compound  symmetry  case  theory  remark  result
HfMnN₂  I4₁/amd, #141  -  r2SCAN+SOC  -  magnetocrystalline anisotropy constant 0.61 MJ/m³; E_MCA 0.17 meV per magnetic atom; anisotropy field 1.3 T; magnetic hardness parameter √(K/(μ₀M_s²)) 0.76; theoretical (BH)_max 262 kJ/m³; μ₀M_spin 1.15 T
NbOBr2  C2  -  r2SCAN+rVV10  -  volume per atom 23 Å³/atom
GaMgPr  P6̄2m, #189  -  DFT (r2SCAN)  -  per-atom electron population of the occupied Pr(5d) states 2.3; praseodymium 5d band centre (filled states only, Fermi level at zero) -1.73 eV; per-atom electron population of the occupied Ga(4s) states 1.3; gallium 4s band centre (filled states only, Fermi level at zero) -6.22 eV; per-atom electron population of the occupied Ga(4p) states 2.9; gallium 4p band centre (filled states only, Fermi level at zero) -1.65 eV
Cs₂I₂K₂S  I4/mmm, #139  -  r2SCAN+rVV10  -  distance to the convex hull 84 meV atom⁻¹; cohesive energy per atom 2.83 eV/atom; ρ 3.12 g/cm³; formation energy per atom including spin-orbit coupling -1.483 eV/atom
AlPd₅Zr  P4/mmm, #123  -  DFT (r2SCAN)  -  L* (CIELAB colour) 82; CIELAB a* (+ red, − green) -1; CIELAB b* (+ yellow, − blue) -4; chroma in the CIE L*a*b* colour space 4
IrSbV₆  Pm3̄, #200  -  DFT (r2SCAN)  -  elastic constant C11 381 GPa; elastic constant C12 129 GPa; elastic constant C44 79.8 GPa
Al₂GeO₅  I4₁/amd, #141  -  hybrid DFT (HSE06)  -  magnetic moment per atom 0.0 μ_B/atom
Br₉Cs₃Li₂U  P3̄m1, #164  -  r2SCAN+U  -  calculated minimum direct energy gap 1.80 eV; calculated SOC-corrected band gap 1.38 eV
AuIn₄Pd₂  C2/m, #12  -  vdW-DF3-opt1  -  formation energy per atom -0.3 eV/atom
Gd3InN  Pm-3m  -  DFT (r2SCAN)  -  zz component of the Gd electric-field-gradient tensor in its principal axis system -30.1 ×10²¹ V/m²; EFG asymmetry parameter η at the Gd site 0.00; abs(CQ) for Gd 923 MHz; highest nuclear quadrupole resonance frequency of gadolinium 462 MHz; zz component of the In electric-field-gradient tensor in its principal axis system 0.00 ×10²¹ V/m²; zz component of the N electric-field-gradient tensor in its principal axis system 0.00 ×10²¹ V/m²
Ca₃Sn₃Zn₂  Cmcm, #63  119Sn Mössbauer spectrum  DFT (r2SCAN)  -  average isomer shift relative to CaSnO₃ or SnO₂ 1.89 mm/s
Zr2PdAu3Al2  P3m1  -  EAM (force field)  -  lowest ω_opt(Γ) (< 0 if imaginary) 44.77 cm-1
Ag₂In₂Se₆Si  Cc, #9  holes  r2SCAN+SOC  The undoped crystal's own electrons and holes change the coefficient by 10 μV/K or more up to 10¹⁸ per cm³ at 900 K, and the second set's often at heavier doping and lower temperature too. Those values hang on the gap, and on giving electrons and holes the same relaxation time. r2SCAN usually makes a gap too narrow. HSE06 gives these bands a gap of 1.41 eV  absolute Seebeck coefficient S(T = 900 K) at doping level N = 1e+18 cm⁻³ 301 μV K⁻¹; absolute Seebeck coefficient S(T = 900 K) at doping level N = 1e+19 cm⁻³ 513 μV K⁻¹; absolute Seebeck coefficient S(T = 900 K) at doping level N = 1e+20 cm⁻³ 326 μV K⁻¹; absolute Seebeck coefficient S(T = 900 K) at doping level N = 1e+21 cm⁻³ 154 μV K⁻¹
Au₂CuPS₄  P1, #1  -  DFT (r2SCAN)  -  splitting of the top two valence bands 0.49 eV
Cd₂CuInSe₄  Cm, #8  -  r2SCAN+rVV10  -  average Bader volume of Cu 16.0 Å^3; average Bader volume of Cd 21.7 Å^3; average Bader volume of In 21.6 Å^3; average Bader volume of Se 32.2 Å^3
Hf₃Lu₄O₁₂ (0 1 0) surface  P1̄, #2  12.1 Å thick film  DFT-PBEsol  -  surface EA 2.4 eV